Simulation summary

Q: What does PET-MAD-S 1.6 (machine-learned potential) give for ordered AlP0.5As0.5 [Cm]?
A: The unit cell volume is 173.6 Å³ and the number of atoms in the cell is 8.

Task: estimate the r2SCAN result for Co2Cu5 [R-3m].
Answer: unit cell volume (hexagonal axes, Z = 3) 235.9 Å³

Task: estimate the r2SCAN+rVV10 result for Rb7S18Sc15 [R-3].
Answer: cell volume V (hexagonal axes) 3498 Å³ and number of formula units Z 3

Task: estimate the r2SCAN result for Hf3TaSi8 [C222].
Answer: unit cell volume (Z = 2) 372.6 Å³ and volume per atom 15.53 Å³

Task: estimate the r2SCAN+rVV10 result for Mg2TeSe [P-4m2].
Answer: unit-cell volume (4 atoms) 118.1 Å³ and volume per atom 29.53 Å³

Q: What does PBEsol give for Cs2H2FCl3 [Fmm2]?
A: The conventional cell volume is 871.6 Å³ and the number of atoms in the cell is 32.

Q: What does r2SCAN give for Al2AsSb [Pmc21]?
A: The volume of the unit cell is 208.1 Å³, the number of formula units Z is 2 and the volume per atom is 26.02 Å³.

Task: estimate the SevenNet-0 (machine-learned potential) result for Br2HK [R-3m].
Answer: volume of the unit cell (hexagonal axes, Z = 3) 446.5 Å³

Task: estimate the PBE result for GeO4Zr [P-4m2].
Answer: unit-cell volume 65.75 Å³ and number of formula units Z 1

Q: What does PBEsol give for As2AuTi6 [P-62m]?
A: The unit-cell volume is 145.2 Å³ and the number of atoms in the cell is 9.

Q: What does r2SCAN+rVV10 give for HfCl2 [Pnma]?
A: The unit cell volume (12 atoms) is 261.6 Å³ and the volume per atom is 21.80 Å³.

Task: estimate the r2SCAN result for Al3Ru3TiW [Pmm2].
Answer: unit-cell volume 115.7 Å³, number of atoms in the cell 8 and volume per atom 14.47 Å³

Q: What does r2SCAN give for Al2InN3 [Cmc21]?
A: The volume of the conventional unit cell is 286.3 Å³, the number of formula units Z is 4 and the volume per atom is 11.93 Å³.

Q: What does GFN1-xTB (tight binding) give for InGa2P3 [C2/m]?
A: The cell volume is 574.9 Å³, the number of formula units Z is 4 and the volume per atom is 23.96 Å³.

Q: What does r2SCAN+rVV10 give for BaGaBi2 [Cmcm]?
A: The volume of the unit cell is 545.6 Å³ and the number of atoms in the cell is 16.

Q: What does PET-OMat-S (machine-learned potential) give for ScAl2GaN4 [R-3m]?
A: The unit cell volume (hexagonal axes) is 229.1 Å³ and the number of formula units Z is 3.

Q: What does r2SCAN+rVV10 give for CdIn4Sb4Se [R3m]?
A: The cell volume V (hexagonal axes, Z = 3) is 1006 Å³.

Task: estimate the r2SCAN+rVV10 result for Hf2O6Ti [Pbcn].
Answer: cell volume V (Z = 4) 406.8 Å³

Q: What does PBEsol give for double perovskite LiO6ReSr2 [Fm-3m]?
A: The unit-cell volume (Z = 4) is 474.8 Å³ and the volume per atom is 11.87 Å³.

Q: What does PET-OMat-S (machine-learned potential) give for AlAsGa2P2 [I-4m2]?
A: The volume of the unit cell (Z = 2) is 261.4 Å³.

Task: estimate the PET-OMat-S (machine-learned potential) result for InWZr2 [P4/mmm].
Answer: volume of the conventional unit cell (4 atoms) 82.91 Å³

Q: What does r2SCAN give for Nb3S [Pm-3n]?
A: The unit cell volume (8 atoms) is 129.1 Å³.

Task: estimate the r2SCAN result for IrLa3Rh [C2/m].
Answer: unit cell volume (20 atoms) 600.0 Å³

Q: What does r2SCAN give for AgAuCuNaS2 [Pbcm]?
A: The unit cell volume (Z = 8) is 946.1 Å³ and the volume per atom is 19.71 Å³.